compound	space group	theory	N(E_F) [per eV per atom]
Laves phase Cu₃Mg₂Si	-	DFT (r2SCAN)	0.21
ScMo2Mn9	C2	DFT (r2SCAN)	0.64
Hf4NiCuSb2	Pm	DFT (r2SCAN)	0.63
tetragonal Ga₄Pd₃Y	P4/mmm	DFT (r2SCAN)	0.46
Ni2In-type GaNiMn	-	DFT (r2SCAN)	0.39
tetragonal Bi₃SnPd₁₂	P4/mmm	DFT (r2SCAN)	0.69
monoclinic ZnGe₁₄Si₁₇	Pm	DFT (r2SCAN)	0.13
NbFeSi	Pnma	DFT (r2SCAN)	0.59